1. intermetallic Nb9AuIn [I4mm, no. 107]: r²SCAN D_calc 9.48 g cm⁻³, signed distance to the hull of all other phases (positive above) 48 meV atom⁻¹, atomization energy per atom 5.83 eV atom⁻¹, density of states at the Fermi level 0.92 per eV per atom
2. Y3Cu11 [Immm]: r²SCAN volume 15.4 Å3/atom
3. Ba6Ag5Bi [Immm]: r²SCAN lightness in the CIE L*a*b* color space 69, CIELAB a* (+ red, − green) 4, b* (CIELAB color) -7, CIELAB chroma 8
4. W2TaMo3 [Cmm2]: PET-OMAD-S (machine-learned potential) lowest ω_opt(Γ) (< 0 if imaginary) 59.42 cm-1
5. LaInO3 (lanthanum indium oxide) [Imma, no. 74], mobile holes (h⁺): HSE06+SOC peak thermoelectric power factor per relaxation time at 300 K 14 ×10¹⁰ W/(m K² s), peak thermoelectric power factor per relaxation time at 600 K 43 ×10¹⁰ W/(m K² s), peak thermoelectric power factor per relaxation time at 900 K 62 ×10¹⁰ W/(m K² s)
6. Cu2Ge4O13Sc2 [P21/m, no. 11]: r²SCAN bulk modulus K 88 GPa
7. Na2Ce2US6 (sodium cerium uranium sulfide) [C2/m, no. 12]: r2SCAN+rVV10 average QTAIM charge of Na 0.87 e, average QTAIM charge of Ce 1.87 e, average QTAIM charge of U 2.13 e, average QTAIM charge of S -1.27 e
8. intermetallic TaNb6Ru5 [Cmmm, no. 65]: r²SCAN Ta 5d projected DOS at the Fermi level (states/eV per Ta atom) 0.23, Nb 4d projected DOS at the Fermi level (states/eV per Nb atom) 0.99, Ru 4d projected DOS at the Fermi level (states/eV per Ru atom) 0.85
9. C11H18N2Sn [P-1]: r2SCAN+rVV10 shear modulus of elasticity 5.9 GPa, modulus of elasticity 15.2 GPa, negative ratio of transverse to axial strain 0.29, D_calc 1.75 g cm⁻³, modulus of hydrostatic compression 11.9 GPa, Ranganathan–Ostoja-Starzewski anisotropy index 2.1
10. Ag5IO6 [R-3c]: r²SCAN formation enthalpy -0.27 eV atom⁻¹
11. intermetallic Zr5InPb3 [P63/mcm, no. 193]: r²SCAN Zr 4d orbital occupancy per atom 3.1, barycentre of the filled part of the Zr 4d band referenced to the Fermi energy -1.50 eV, In 5s orbital occupancy per atom 1.1, barycentre of the filled part of the In 5s band referenced to the Fermi energy -6.02 eV, In 5p orbital occupancy per atom 2.2, barycentre of the filled part of the In 5p band referenced to the Fermi energy -2.72 eV
12. BaNb2O11P2 [R-3c, no. 167]: r²SCAN Ba 5p orbital occupancy per atom 6.0, VBM-referenced center of mass of the occupied Ba 5p partial DOS -10.15 eV, Nb 4d orbital occupancy per atom 2.5, VBM-referenced center of mass of the occupied Nb 4d partial DOS -4.03 eV, P 3p orbital occupancy per atom 1.0, VBM-referenced center of mass of the occupied P 3p partial DOS -4.88 eV
13. LiNbO3-type MgTiO3 [R3c], Cl on O's site, in the growth that favours it most: r2SCAN with HSE06 band edges (remark: further charges may be stable) E_form (EF at midgap) 0.94 eV
14. intermetallic Sc2TaPd9 [P4/mmm, no. 123]: r²SCAN elastic tensor component C11 267 GPa, elastic tensor component C12 135 GPa, elastic tensor component C13 136 GPa, elastic tensor component C33 258 GPa, elastic tensor component C44 104 GPa, elastic tensor component C66 109 GPa
15. Y2RhSi2 [C2/m]: r²SCAN bulk modulus K 110 GPa
16. YAuSn [P63mc], (0001) surface, ending in half a plane of Y over Sn: r²SCAN work function Φ 2.79 eV
17. BrCsH2Sn [Cm, no. 8]: r²SCAN lowest ω_opt(Γ) (< 0 if imaginary) 39.25 cm-1, direction-averaged optical dielectric constant 3.432, static refractive index n(0) averaged over directions 1.853
18. Cs3NaTh2Te6 (cesium sodium thorium telluride) [C2/m, no. 12]: r2SCAN+rVV10 shortest Th–Te distance 2.97 Å, shortest Na–Te distance 3.27 Å, shortest Cs–Te distance 3.75 Å
19. La2YSnN (lanthanum yttrium tin nitride) [P4/mmm, no. 123]: r2SCAN+rVV10 zz component of the Sn electric-field-gradient tensor in its principal axis system -7.63 ×10²¹ V/m², Sn-site field-gradient asymmetry parameter 0.00, zz component of the N electric-field-gradient tensor in its principal axis system 0.94 ×10²¹ V/m², N-site field-gradient asymmetry parameter 0.00, size of the N NMR quadrupolar coupling CQ 0.464 MHz, maximum nitrogen nuclear quadrupole resonance (NQR) frequency 0.348 MHz
20. GaN4PZn2 [I-4, no. 82], mobile holes (h⁺): HSE06+SOC Seebeck coefficient (1e+18 cm⁻³ doping, 300 K) 623 μV K⁻¹, Seebeck coefficient (1e+19 cm⁻³ doping, 300 K) 426 μV K⁻¹, Seebeck coefficient (1e+20 cm⁻³ doping, 300 K) 235 μV K⁻¹, Seebeck coefficient (1e+21 cm⁻³ doping, 300 K) 92 μV K⁻¹
21. BaLu2Te4 (barium lutetium telluride) [Pnma, no. 62], evaluated at temperature T = 300 K: r2SCAN+rVV10 lattice contribution to the thermal conductivity parallel to a 1.3 W/m-K, b-axis lattice thermal conductivity 2.6 W/m-K, lattice thermal conductivity κl in the c direction 1.5 W/m-K
22. intermetallic Nb4NiBi2 [I4/mcm, no. 140]: r²SCAN formation enthalpy -0.08 eV atom⁻¹
23. intermetallic FeNi6Zn [P4/mmm, no. 123]: r²SCAN elastic tensor component C11 274 GPa, elastic tensor component C12 159 GPa, elastic tensor component C13 168 GPa, elastic tensor component C33 268 GPa, elastic tensor component C44 138 GPa, elastic tensor component C66 137 GPa
24. delafossite AgCrO2 [R-3m]: r2SCAN+U average QTAIM charge of Ag 0.52 e, average QTAIM charge of Cr 1.86 e, average QTAIM charge of O -1.19 e
25. ScCrO4 (scandium chromium oxide) [C2221, no. 20]: r2SCAN+U ⟨V_Bader⟩(Sc) 8.6 Å³, ⟨V_Bader⟩(Cr) 7.7 Å³, ⟨V_Bader⟩(O) 15.0 Å³
26. MgSn2WO6 [R3]: TASK calculated difference between the minimum direct gap and the fundamental gap with the TASK functional 0.58 eV
27. intermetallic SrMg2Ag4 [I4/mmm, no. 139]: PET-OMat-S (machine-learned potential) bulk modulus K 53 GPa
28. Ba3CrNb2O9 (barium chromium niobium oxide) [P-3m1, no. 164]: HSE calculated Eg 0.00 eV
29. LiAlSi2O6 [C2/c], Ni on Li's site: r2SCAN with HSE06 band edges (remark: further charges may be stable) (2+/1+) charge transition level below the CBM 7.24 eV, (1+/0) charge transition level above the VBM 4.56 eV, donor ionization energy (1+/0) 2.99 eV, acceptor ionization energy (0/1-) 6.13 eV, (0/1-) charge transition level below the CBM 1.41 eV
30. PtTi/a-Al2O3 interface: r2SCAN with HSE06 band edges (remark: a learned potential made the glass; doubtful) p-type Schottky barrier 4.389 eV
31. Cs2PaF7 (cesium protactinium fluoride) [C2/c, no. 15]: r²SCAN static dielectric constant ε0 10.9
32. alpha-Bi2Mg3, mobile holes (h⁺): HSE06+SOC peak thermoelectric power factor per relaxation time at 300 K 2.3 ×10¹⁰ W/(m K² s), peak thermoelectric power factor per relaxation time at 600 K 8.2 ×10¹⁰ W/(m K² s), peak thermoelectric power factor per relaxation time at 900 K 15 ×10¹⁰ W/(m K² s)